Simulation summary

Crystal & Space group & Theory & Remark & Result \\
\hline
Ca2Bi5Sb & P4/mmm, No. 123 & r²SCAN & - & net magnetic moment 0.00 μB per formula unit \\
2H-CuFeO2 & P63/mmc & r2SCAN+U & - & net magnetic moment 0.00 μB/formula unit \\
VClF3 & Aea2, No. 41 & r2SCAN+rVV10 & - & total spin moment per formula unit 0.00 μB \\
Ge2IrO6 & P42/mnm & r²SCAN & the magnetic order is undecided & total spin moment per formula unit 0.00 μB \\
NiFeOF3 & P21 & r2SCAN+rVV10 & - & total spin moment per formula unit 0.00 μB \\
cubic SrRuO3 & Pm-3m & vdW-DF-C09 & - & net moment 1.34 μB/formula unit \\
Mg18Hg17InS36 & C2, No. 5 & r2SCANh & - & magnetic moment 0.00 μB per formula unit \\
Sm4MnFe3O12 & P21/c, No. 14 & HSE & 4f moments left out & M_tot 0.00 μB per formula unit \\
alpha-GeTe & R3m, No. 160 & vdW-DF3-opt2 & - & magnetic moment per formula unit 0.00 μB \\
Ga4AlN5 & Cmc21, No. 36 & r2SCAN+rVV10 & - & total spin moment 0.00 μB/formula unit \\
ScTi2Pb & Cmcm, No. 63 & GGA-PBEsol & - & total spin moment per formula unit 0.00 μB \\
LiNbO3-type NiTiO3 & - & r²SCAN & - & total spin moment per formula unit 0.00 μB \\